LaMnSi₂ (Cmcm) by DFT (PBE) (remark: other calculations of this phase find no net moment) -> magnetic moment per formula unit 1.89 μB
Sr₂Ni₂O₅ (P4/mmm) by DFT (PBE) (remark: another spin order may be lower) -> magnetic moment per formula unit 2.99 μB
NaLiS (P4/nmm) by DFT (PBEsol) -> magnetic moment per formula unit 0.00 μB
CuInOS (C2/m) by DFT (r2SCAN) -> magnetic moment per formula unit 0.00 μB